Simulation summary

r2SCAN meta-GGA run on Pd2AgAu in R3m finished: magnetic moment = 0.0 μB/atom
r2SCAN meta-GGA run on Sr2AlIrSbO3 in P4/nmm finished: magnetic moment = 0.0 μB/atom
DFT (PBEsol) run on FePdS2 in #187, uniaxial [0001] strain of -3% (remark: doubtful) finished: magnetic moment = 0.0 μB/atom
HSE06 hybrid DFT run on (110) Li4IrO4 surface in #87, t_film = 10.1 Å (remark: not the ground state; doubtful: two programs disagree under PBEsol) finished: magnetic moment = 0.3 μB/atom